Computed values

At the r2SCAN level, BaGa12O19 (P63mc, hexagonal) shows a main Raman peak position of 659 cm^-1, a percentage contribution of the strongest mode to the total integrated Raman intensity of 14, a scattering efficiency per unit path length and solid angle of the strongest Raman peak of 25 ×10⁻⁹ per cm per sr, a Raman scattering efficiency dS/dΩ summed over all modes of 180 ×10⁻⁹ per cm per sr and a mean ε∞ of 3.94.